Computed values

Task: estimate the r2SCAN meta-GGA result for Mg4Ru5P2 (No. 55).
Answer: ωp 3.63 eV, root mean square (RMS) electron velocity on the Fermi surface 3.94 ×10⁵ m/s, ρ0λ product 16.2 ×10⁻¹⁶ Ω m², lowest Drude plasma frequency 2.26 eV, maximum plasma frequency 4.56 eV and ρ × λ (best axis) 10.5 ×10⁻¹⁶ Ω m²